Computed values

formula; space group; system; method; result
MgRh₆GeAs₃; P6̄m2; -; r2SCAN+rVV10; formation energy per atom -0.60 eV per atom
TlVF₈; Amm2; -; G0W0+BSE; median photon energy hν for optical transitions 10.24 eV
C₁₀H₁₃N₅O₄; P2₁; -; r2SCAN+rVV10; cell volume per atom 8.9 Å³/atom
La6As5; C2/m; -; r2SCAN+rVV10; "La-5d N(EF) per eV per La atom 0.68; La-4f N(EF) per eV per La atom 0.053; As-4s N(EF) per eV per As atom 0.007; As-4p N(EF) per eV per As atom 0.054"
C₂₈H₂₂CuN₄O₆; P1̄; -; r2SCAN+rVV10; "Cu-site Vzz -12.1 ×10²¹ V/m²; EFG asymmetry parameter η at the Cu site 0.10; magnitude of the Cu quadrupole coupling constant 64.4 MHz; maximum copper nuclear quadrupole resonance (NQR) frequency 32.3 MHz"
ZrPo; P6₃/mmc; uniaxial strain ε = +1% along [11̄00]; LDA; minimum optical phonon frequency ω_min at the Γ point (imaginary modes negative) 96.18 1/cm
Ag5Al4; I4/mmm; -; r2SCAN; "real part ε1 of the complex permittivity for 633 nm light -18; optical dielectric constant (imaginary part, 633 nm) 17"
Sr₂Mg₃Pd₂; C2/m; -; r2SCAN; cell volume per atom 25.2 Å³/atom
Na₂AgSbCl₈; P2/m; -; r2SCAN+rVV10 shifted to the HSE06 gap; "RI (long-wavelength limit) 1.89; ion-clamped dielectric constant 3.58; 589 nm refractive index 1.85; long-wavelength birefringence 0.242; optical birefringence at 589 nm 0.129; direct absorption onset at α = 1 μm⁻¹ 1.30 eV"
Cs₂P₂S₆; Immm; -; r2SCAN+rVV10; "Cs-site Vzz 4.61 ×10²¹ V/m²; EFG asymmetry parameter η at the Cs site 0.56; magnitude of the Cs quadrupole coupling constant 0.382 MHz; maximum cesium nuclear quadrupole resonance (NQR) frequency 0.079 MHz; P-site Vzz -5.07 ×10²¹ V/m²; EFG asymmetry parameter η at the P site 0.46"
NaCdAsO₄; Pnma; (010) slab; r2SCAN; "adsorption energy E_ads of H₂O on a surface metal or metalloid cation -1.33 eV; adsorption energy E_ads of NH₃ on a surface metal or metalloid cation -0.90 eV; ΔΔE_ads(H₂O − NH₃) at a metal/metalloid ion site -0.43 eV"
Ag₂HgSnS₄; Pmn2₁; free carriers (electrons); HSE06 + spin-orbit coupling; "S (900 K, doping 1e+18 cm⁻³) -394 μV/K; S (900 K, doping 1e+19 cm⁻³) -207 μV/K; S (900 K, doping 1e+20 cm⁻³) -75 μV/K"
rock-salt neodymium monosulfide; -; -; r2SCAN; "real part ε1 of the complex permittivity for 633 nm light -6.7; optical dielectric constant (imaginary part, 633 nm) 1.3"
IrAl₆Ge₂; P6̄2m; -; r2SCAN; ρ × λ (worst axis) 29.2 ×10⁻¹⁶ Ω m²
Mg₂TiGeSe₆; R3; -; HSE12s; theoretical band gap 0.49 eV
BaSi₄O₉; P6̄c2; hole-type charge carriers; HSE06 + spin-orbit coupling; "S (300 K, doping 1e+18 cm⁻³) 688 μV/K; S (300 K, doping 1e+19 cm⁻³) 489 μV/K; S (300 K, doping 1e+20 cm⁻³) 291 μV/K; S (300 K, doping 1e+21 cm⁻³) 101 μV/K"